Calculated properties

orthorhombic BaAsF (space group Cmcm) (ε_biax = -2% in the (001) plane) was studied in rev-vdW-DF2 (remark: doubtful), where its density of states within about 0.2 eV of the Fermi level equals 0.168 states/eV per atom.
Within r2SCAN meta-GGA, LaYSn2 (space group P4/mmm) is found to have a density of states within about 0.2 eV of the Fermi level of 0.844 states/eV per atom, a Drude plasma energy (mean over directions) of 3.281 eV, a Drude plasma energy (in the basal plane) of 3.017 eV, a Drude plasma energy (along c) of 3.752 eV, a resistivity times mean free path, ρλ (mean over directions) of 19.03 10⁻¹⁶ Ω m² and a resistivity times mean free path, ρλ (in the basal plane) of 23.24 10⁻¹⁶ Ω m².
HfGaAs (space group P4/nmm) was studied in HSE06 hybrid DFT, where its density of states within about 0.2 eV of the Fermi level equals 0.493 states/eV per atom.
Within r2SCAN meta-GGA, a (10-10) slab of trigonal Ti3Co2Cu (space group P-3m1) (10.9-Å-thick slab) (remark: doubtful) is found to have a density of states within about 0.2 eV of the Fermi level of 0.699 states/eV per atom, a spin polarisation near the Fermi level of 12.10 % and a largest spin moment on one atom of 1.536 μB.
Within r²SCAN+rVV10, rhombohedral Ti3Te4 (space group R-3m) is found to have a density of states within about 0.2 eV of the Fermi level of 0.807 states/eV per atom.
Within DFT-LDA, cubic HfFe2 (space group Fd-3m) is found to have a density of states within about 0.2 eV of the Fermi level of 1.179 states/eV per atom, a spin polarisation near the Fermi level of -11.14 % and a largest spin moment on one atom of 1.532 μB.
Within HSE06 hybrid DFT, Ta4TiVFe2 (space group P4/mmm) (remark: doubtful: a missing or small moment may come from starting with too little spin, or none) is found to have a density of states within about 0.2 eV of the Fermi level of 0.413 states/eV per atom.
Within r²SCAN-L, hexagonal RePt5 (space group P-62m) is found to have a density of states within about 0.2 eV of the Fermi level of 1.284 states/eV per atom.